DFT (r2SCAN) run on ScTi9N9 (space group #2) finished: weight gain in the first step of nickel uptake = 29.3 %